Computed values

triclinic C2H3KN8O2 [P-1], CB electrons by r2SCAN+SOC -> Seebeck coefficient at 300 K (doping 1e+18 per cm³) -643 μV/K, Seebeck coefficient at 300 K (doping 1e+19 per cm³) -445 μV/K, Seebeck coefficient at 300 K (doping 1e+20 per cm³) -249 μV/K
Zn2GeSiN4 [I-42m], electrons by r2SCAN+SOC -> Seebeck coefficient at 300 K (doping 1e+18 per cm³) -324 μV/K, Seebeck coefficient at 300 K (doping 1e+19 per cm³) -145 μV/K, Seebeck coefficient at 300 K (doping 1e+20 per cm³) -39 μV/K
rhombohedral B6Ba2CaO12 [R-3], free holes by r2SCAN+SOC -> Seebeck coefficient at 300 K (doping 1e+18 per cm³) 731 μV/K, Seebeck coefficient at 300 K (doping 1e+19 per cm³) 532 μV/K, Seebeck coefficient at 300 K (doping 1e+20 per cm³) 334 μV/K, Seebeck coefficient at 300 K (doping 1e+21 per cm³) 131 μV/K
orthorhombic O4SeSiY2 [Pbcm], free holes by HSE06+SOC -> Seebeck coefficient at 300 K (doping 1e+18 per cm³) 661 μV/K, Seebeck coefficient at 300 K (doping 1e+19 per cm³) 463 μV/K, Seebeck coefficient at 300 K (doping 1e+20 per cm³) 267 μV/K, Seebeck coefficient at 300 K (doping 1e+21 per cm³) 83 μV/K
hexagonal AgAl2AuO4 [P-6m2], free holes by r2SCAN+SOC (remark: The undoped crystal's own electrons and holes change the coefficient by 10 μV/K or more up to 10¹⁸ per cm³ at 600 K and up to 10¹⁹ at 900 K, and the second set's often at heavier doping and lower temperature too. Those values hang on the gap, and on giving electrons and holes the same relaxation time. r2SCAN usually makes a gap too narrow. HSE06 gives these bands a gap of 1.36 eV) -> Seebeck coefficient at 300 K (doping 1e+18 per cm³) 628 μV/K, Seebeck coefficient at 300 K (doping 1e+19 per cm³) 430 μV/K, Seebeck coefficient at 300 K (doping 1e+20 per cm³) 237 μV/K, Seebeck coefficient at 300 K (doping 1e+21 per cm³) 76 μV/K
tetragonal Cu2O2SSeY2 [P4mm], free holes by HSE06+SOC -> Seebeck coefficient at 300 K (doping 1e+18 per cm³) 550 μV/K, Seebeck coefficient at 300 K (doping 1e+19 per cm³) 357 μV/K, Seebeck coefficient at 300 K (doping 1e+20 per cm³) 192 μV/K, Seebeck coefficient at 300 K (doping 1e+21 per cm³) 72 μV/K
orthorhombic B4MoY [Pbam], free holes by r2SCAN+SOC (remark: The undoped crystal's own electrons and holes change the coefficient by 10 μV/K or more up to 10¹⁸ per cm³ at 300 K, up to 10¹⁹ at 600 K and up to 10²⁰ at 900 K, and the second set's often at heavier doping and lower temperature too. Those values, of which some even have their sign reversed, hang on the gap, and on giving electrons and holes the same relaxation time. r2SCAN usually makes a gap too narrow. HSE06 gives these bands a gap of 0.54 eV) -> Seebeck coefficient at 300 K (doping 1e+18 per cm³) 545 μV/K, Seebeck coefficient at 300 K (doping 1e+19 per cm³) 362 μV/K, Seebeck coefficient at 300 K (doping 1e+20 per cm³) 173 μV/K, Seebeck coefficient at 300 K (doping 1e+21 per cm³) 31 μV/K
monoclinic ordered BeSiAs0.5P1.5 [C2], free holes by HSE06+SOC -> Seebeck coefficient at 300 K (doping 1e+18 per cm³) 500 μV/K, Seebeck coefficient at 300 K (doping 1e+19 per cm³) 309 μV/K, Seebeck coefficient at 300 K (doping 1e+20 per cm³) 147 μV/K, Seebeck coefficient at 300 K (doping 1e+21 per cm³) 46 μV/K